First-principles data

According to r2SCAN, tetragonal AgCuCdSiSe4 [I-4, tetragonal] has a volume of 23.9 Å³/atom. At the r2SCAN level, hexagonal Mg4AlB10 [P6/mmm, hexagonal] shows an energy of formation of -0.18 eV/atom. At the r2SCAN level, Y5Mg2Ni2 [Cmce] shows an interband ε2 (0.5 eV) of 82, an interband ε2 (0.75 eV) of 54, an interband ε2 (1 eV) of 35, an interband ε2 (1.25 eV) of 26, an interband ε2 (1.5 eV) of 23 and an interband ε2 (2 eV) of 17. At the r2SCAN+rVV10 level, tetragonal Sr8ZnBi5 [I-4, tetragonal] shows a states at the Fermi level per eV per atom of its element (Sr 4d) of 0.12, a states at the Fermi level per eV per atom of its element (Zn 3d) of 0.00, a states at the Fermi level per eV per atom of its element (Bi 6s) of 0.006 and a states at the Fermi level per eV per atom of its element (Bi 6p) of 0.054. At the PBEsol level, IrIn6 [P4/mmm] (-1% biaxial strain in the (001) plane) shows a lowest optical phonon at the zone centre (negative if imaginary) of 25.99 cm⁻¹. According to r2SCAN, Sr4CdZn [P4/mmm] has a calculated band gap of 0.00 eV. At the PBE0-1/3 level, orthorhombic Al4B3P7 [Imm2, orthorhombic] (with the lattice vectors of Al4B3As7) shows a calculated band gap of 2.93 eV. At the HSE06 + SOC level, hole-type charge carriers in monoclinic In3SbS6 [P21/m, monoclinic] shows a Seebeck coefficient at 600 K (doping 1e+18 per cm³) of 703 μV/K, a Seebeck coefficient at 600 K (doping 1e+19 per cm³) of 505 μV/K, a Seebeck coefficient at 600 K (doping 1e+20 per cm³) of 308 μV/K and a Seebeck coefficient at 600 K (doping 1e+21 per cm³) of 125 μV/K.